InYAgNaI6 (space group R3) / HSE / unit cell volume (hexagonal axes): 1218 Å³ / number of atoms in the cell: 30
spinel Al2MgSe4 / r²SCAN / cell volume V (56 atoms): 1246 Å³
TiBiO3 (space group Pm-3m) / LDA / unit cell volume: 59.43 Å³ / number of atoms in the cell: 5 / volume per atom: 11.89 Å³
Mg2CaS3 (space group C2/c) / PET-OMAD-S (machine-learned potential) / cell volume (24 atoms): 457.3 Å³ / volume per atom: 19.05 Å³